Calculated properties

formula	symmetry	functional	result
monoclinic K₃NaIn₂Br₆	No. 12	r2SCAN+rVV10	m_e* at 2° from a 0.46 m_0; conduction-band effective mass along b 0.47 m_0; electron effective mass along a direction 2° from the reciprocal axis c* 1.3 m_0
Ti2SnTaO8	Cmmm	r2SCAN+U	electron mass parallel to the c-axis 14 m_0; conduction-band effective mass along a 30 m_0